Computed values

According to HSE06+D3, NaInTe$_{2}$ [I4/mcm] has a unit cell volume of 456.2 Å³ and a number of atoms in the cell of 16. At the EAM (force field) level, Fe$_{4}$CuAl$_{5}$ [P4/mmm] shows a unit cell volume (10 atoms) of 135.7 Å³ and a volume per atom of 13.57 Å³. At the HSE06 level, Ca$_{2}$Pt$_{2}$Zn [Immm] shows a unit cell volume (Z = 2) of 211.9 Å³. According to PBEsol, Ga$_{3}$InSb$_{4}$ [P3m1] has a unit cell volume of 239.4 Å³ and a number of formula units Z of 1. At the BEEF-vdW level, SrCuSF [P4/nmm] shows a unit cell volume (Z = 2) of 141.2 Å³ and a volume per atom of 17.66 Å³. At the HSE06+D3 level, cubic rubidium calcium fluoride shows a unit cell volume (Z = 1) of 86.70 Å³ and a volume per atom of 17.34 Å³. At the PBE level, SiGe [P21] shows a unit cell volume (32 atoms) of 703.1 Å³. According to PBEsol, CaCu$_{2}$AsSb [P3m1] has a unit cell volume (5 atoms) of 102.5 Å³ and a volume per atom of 20.50 Å³. According to r2SCAN, Fe$_{3}$CuAl$_{4}$ [P1] has a unit cell volume of 102.3 Å³, a number of atoms in the cell of 8 and a volume per atom of 12.79 Å³. According to PBEsol, HfGaAl$_{2}$ [P4/mmm] has a unit cell volume (Z = 1) of 66.04 Å³. According to bond-order (force field), Cd$_{2}$TeSe [P$\bar{4}$m2] has a unit cell volume of 122.5 Å³ and a number of formula units Z of 1. At the AFQMC level, ZnTe (zinc telluride) shows a unit cell volume (Z = 4) of 225.5 Å³. According to r2SCAN, BaTa$_{3}$O$_{8}$ [C2/m] has a unit cell volume (Z = 2) of 420.1 Å³. At the PBEsol level, CaMgO$_{2}$ (calcium magnesium oxide) [Pmmn] shows a unit cell volume (8 atoms) of 92.01 Å³. At the r2SCAN level, InAlN2 [R3m] shows a unit cell volume (hexagonal axes) of 310.5 Å³ and a number of atoms in the cell of 24. At the PET-OMAD-S (machine-learned potential) level, Ag$_{2}$AlIn [Pmm2] shows a unit cell volume of 72.36 Å³, a number of formula units Z of 1 and a volume per atom of 18.09 Å³. At the LDA level, Mg$_{3}$Sb$_{2}$ (magnesium antimonide) [Pn$\bar{3}$m] shows a unit cell volume (10 atoms) of 287.3 Å³ and a volume per atom of 28.73 Å³. According to PBEsol, LaPtAgSn2 [P4/nmm] has a unit cell volume (Z = 2) of 229.2 Å³. At the r2SCAN level, Sr2AlCrAsO3 [P4/nmm] shows a unit cell volume of 240.2 Å³, a number of formula units Z of 2 and a volume per atom of 15.01 Å³. At the PBE level, fluorite-type niobium dihydride shows a unit cell volume (12 atoms) of 94.19 Å³ and a volume per atom of 7.849 Å³. At the r2SCAN level, rock salt indium nitride shows a unit cell volume of 101.3 Å³ and a number of atoms in the cell of 8. At the WC level, BiCl$_{3}$ (bismuth chloride) [P6$_{3}$/m] (remark: doubtful: it relaxed to a cell whose proportions differ from the given one's by over 8%) shows a unit cell volume of 202.9 Å³ and a number of formula units Z of 2. According to PBEsol, GeSi2C2 [R3m] has a unit cell volume (hexagonal axes, 30 atoms) of 371.1 Å³. At the PBE level, LiCuZrS$_{3}$ [Cmcm] shows a unit cell volume (Z = 4) of 440.2 Å³ and a volume per atom of 18.34 Å³.